Task: estimate the r2SCAN result for Ca2Mn3O8 [C2/m].
Answer: magnetic moment per formula unit 0.00 μB

Q: What does r2SCAN0 give for La4Cu6MnS10 [No. 2] (remark: in its own antiferromagnetic order)?
A: The magnetic moment is 0.00 μB per formula unit.

Q: What does r2SCAN give for CrP4 [No. 15] (remark: the magnetic order is undecided)?
A: The magnetic moment is 0.00 μB/formula unit.

Task: estimate the optB86b-vdW result for HfBrCl4 [P-1].
Answer: magnetic moment 0.00 μB/formula unit

Task: estimate the HSE06 result for AgHg2AlS4 [No. 121].
Answer: total magnetic moment 0.00 μB/formula unit

Q: What does r2SCAN give for Ba6Ni2S3O5 [C2] (remark: another spin order may be lower)?
A: The net magnetic moment is 4.0 μB per formula unit.

Task: estimate the r2SCAN result for LiAlO2 [No. 15].
Answer: magnetic moment 0.00 μB per formula unit

Q: What does r2SCAN give for Fe5In [No. 65] (remark: another spin order may be lower)?
A: The net magnetic moment is 13.11 μB per formula unit.

Task: estimate the r2SCAN+rVV10 result for Cs2IBr [No. 225].
Answer: net magnetisation per formula unit 0.00 μ_B

Q: What does r2SCAN give for MnAl3C3 [No. 160]?
A: The total magnetic moment is 0.00 μB/formula unit.

Task: estimate the PBE result for RbGaH2 [No. 62].
Answer: total magnetic moment 0.00 μB per formula unit

Q: What does LDA give for dwornikite (H2NiSO5) (remark: other calculations of this phase find no net moment)?
A: The magnetic moment is 2.00 μB/formula unit.

Task: estimate the r2SCANh result for CaCu2S2 [P-3m1].
Answer: magnetic moment 0.00 μB per formula unit

Task: estimate the r2SCAN result for Li2BeSi [No. 166].
Answer: total spin moment 0.00 μB/formula unit

Q: What does HLE17 give for CuCrO4 [Cmcm] (remark: other calculations of this phase find no net moment)?
A: The magnetic moment per formula unit is 1.00 μB.

Q: What does r2SCAN+rVV10 give for Sr2MnHgO2Se2 [No. 8]?
A: The total magnetic moment is 0.00 μB/formula unit.